Calculated properties

- Cu₂GaAlTe₄ (space group I4̄, no. 82), Ga antisite on the Cu site (GaCu), Wyckoff position 2a (0, 0, 0): HSE06 (remark: further charges may be stable) (2+/0) level relative to the valence band maximum 0.72 eV, (2+/0) level's depth below the conduction band minimum 0.87 eV